Calculated properties

Q: What does hybrid DFT (HSE06) give for Li2ZrCl6 in R-3?
A: The calculated least direct gap is 4.93 eV and the calculated band gap with spin-orbit coupling is 4.81 eV.

Task: estimate the hybrid DFT (HSE06) result for C3H4N2O2 in C2/c.
Answer: calculated least direct gap 5.56 eV and calculated band gap with spin-orbit coupling 5.56 eV

Q: What does hybrid DFT (HSE06) give for KY2CuS4 in Cmcm?
A: The calculated least direct gap is 2.08 eV.

Task: estimate the DFT (r2SCAN) result for BaAl4O7 in Pnma.
Answer: calculated least direct gap 4.48 eV

Task: estimate the hybrid DFT (HSE06) result for Zn3MnSe4 in P-43m.
Answer: calculated least direct gap 2.47 eV

Q: What does r2SCAN+rVV10 give for C8H13CuN5O7 in P-1?
A: The calculated least direct gap is 1.93 eV.

Task: estimate the hybrid DFT (HSE06) result for Tl2DyBiS4 in P2/m (remark: 4f levels left out).
Answer: calculated least direct gap 1.74 eV

Task: estimate the hybrid DFT (HSE06) result for L-Mg2NF.
Answer: calculated least direct gap 3.55 eV

Q: What does DFT (r2SCAN) give for Tl2CaF4 in I4/mmm?
A: The calculated least direct gap is 4.34 eV and the calculated band gap with spin-orbit coupling is 4.09 eV.

Q: What does hybrid DFT (HSE06) give for Rb3PaS8 in I-42m?
A: The calculated least direct gap is 2.76 eV, the calculated band gap with spin-orbit coupling is 2.54 eV and the calculated least direct gap with spin-orbit coupling is 2.57 eV.

Task: estimate the hybrid DFT (HSE06) result for BaCa2Sb2 in P-3m1.
Answer: calculated least direct gap 2.16 eV, calculated band gap with spin-orbit coupling 1.62 eV and calculated least direct gap with spin-orbit coupling 2.11 eV

Q: What does hybrid DFT (HSE06) give for Cu2NiGeO4 in Fmm2?
A: The calculated least direct gap is 0.59 eV.